Computed values

[r2SCAN+DMFT at 600 K with a fixed double counting] Al₁₂Fe₇ in P1̄: magnetic ions' share of the states at the poorer edge of the gap by DMFT, taken as 0 if there is no gap or a wide band sets it = 0.00 %, mean lasting moment of the Fe atoms by DMFT = 0.65 μB
[r2SCAN+DMFT at 600 K] Ruddlesden-Popper Mo₂Sr₃O₇: magnetic ions' share of the states at the poorer edge of the gap by DMFT, taken as 0 if there is no gap or a wide band sets it = 0.00 %
[r2SCAN+DMFT at 600 K with a fixed double counting] FeCoAl2 in P4/mmm, double counting: fixed, bands: r2scan, kelvin: 600: magnetic ions' share of the states at the poorer edge of the gap by DMFT, taken as 0 if there is no gap or a wide band sets it = 0.00 %
[PBEsol+DMFT at 600 K with a fixed double counting] LiLa3Rh8 in R3m: magnetic ions' share of the states at the poorer edge of the gap by DMFT, taken as 0 if there is no gap or a wide band sets it = 0.00 %
[PBEsol+DMFT at 600 K with a fixed double counting] Co₃Fe₃Si₂ in R3m: magnetic ions' share of the states at the poorer edge of the gap by DMFT, taken as 0 if there is no gap or a wide band sets it = 0.00 %, mean lasting moment of the Fe atoms by DMFT = 1.93 μB
[PBEsol+DMFT at 600 K with a fixed double counting] Ru₃LuB₂ in P6/mmm, double counting: fixed, kelvin: 600: magnetic ions' share of the states at the poorer edge of the gap by DMFT, taken as 0 if there is no gap or a wide band sets it = 0.00 %
[r2SCAN+DMFT at 600 K with a fixed double counting] CoMn₃B₄ in Pm: magnetic ions' share of the states at the poorer edge of the gap by DMFT, taken as 0 if there is no gap or a wide band sets it = 0.00 %
[PBEsol+DMFT at 600 K with a fixed double counting] TiNb3PS5 in P21, double counting: fixed, bands: pbesol, kelvin: 600: magnetic ions' share of the states at the poorer edge of the gap by DMFT, taken as 0 if there is no gap or a wide band sets it = 0.00 %
[r2SCAN+DMFT at 600 K with a fixed double counting] AlNi₆Ge in P4/mmm: magnetic ions' share of the states at the poorer edge of the gap by DMFT, taken as 0 if there is no gap or a wide band sets it = 0.00 %
[r2SCAN+DMFT at 600 K with a fixed double counting] Fe₄ZrSi₂ in P4₂/mnm, double counting: fixed, bands: r2scan, kelvin: 600: magnetic ions' share of the states at the poorer edge of the gap by DMFT, taken as 0 if there is no gap or a wide band sets it = 0.00 %
[r2SCAN+DMFT at 600 K with a fixed double counting] AlTiFe₂ in Fm3̄m: magnetic ions' share of the states at the poorer edge of the gap by DMFT, taken as 0 if there is no gap or a wide band sets it = 0.00 %
[PBEsol+DMFT at 600 K] Nb₂AlO₆ in P4₂/mnm, double counting: following, bands: pbesol, kelvin: 600: magnetic ions' share of the states at the poorer edge of the gap by DMFT, taken as 0 if there is no gap or a wide band sets it = 0.00 %
[r2SCAN+DMFT at 600 K with a fixed double counting] Fe₃Si₂ in R3̄m: magnetic ions' share of the states at the poorer edge of the gap by DMFT, taken as 0 if there is no gap or a wide band sets it = 0.00 %
[PBEsol+DMFT at 600 K with a fixed double counting] Al₈Fe₂Cr₂Y in Fmmm, double counting: fixed, bands: pbesol, kelvin: 600: magnetic ions' share of the states at the poorer edge of the gap by DMFT, taken as 0 if there is no gap or a wide band sets it = 0.00 %
[r2SCAN+DMFT at 600 K with no U on the anions] sodium tetratitanate in C2/m, double counting: following, bands: r2scan, kelvin: 600: magnetic ions' share of the states at the poorer edge of the gap by DMFT, taken as 0 if there is no gap or a wide band sets it = 0.00 %
[PBEsol+DMFT at 600 K with a fixed double counting] YTi3Mo2Fe12 in P-62m, double counting: fixed, bands: pbesol, kelvin: 600: magnetic ions' share of the states at the poorer edge of the gap by DMFT, taken as 0 if there is no gap or a wide band sets it = 0.00 %